DFT results

We ran r²SCAN+rVV10 on IrSrCl₆ in C2/c (at 300 kelvin) and found that its frequency ω at which the normalized cumulative κ_L of 100 nm grains reaches 50% is 31 cm⁻¹ and its frequency ω at which the normalized cumulative κ_L of 100 nm grains reaches 90% is 65 cm⁻¹.